Q: What does MACE-MPA-0 (machine-learned potential) give for PtAgNi2Al4 (space group Amm2)?
A: The compression modulus is 146 GPa.

Task: estimate the LDA result for rhombohedral ordered Mg0.5Cd0.25Zn0.25O (space group No. 166).
Answer: softest optical mode frequency at q = 0 (negative if unstable) 102.3 1/cm

Task: estimate the r²SCAN+rVV10 result for Ba2Ca2Rh (space group C2/m) (remark: metallic, and in good metals electrons carry most of the heat).
Answer: B/G ratio 1.85, longitudinal acoustic velocity 2.63 km/s, transverse elastic wave velocity v_t 1.48 km/s, average sound velocity 1.64 km/s, Debye temperature T_D 141 K and minimal lattice thermal conductivity (k_min) 0.26 W/m·K

Task: estimate the r2SCAN result for tetragonal CoV2Ti2 (space group No. 139).
Answer: V–V nearest-neighbor distance 2.51 Å and shortest Ti–Co distance 2.60 Å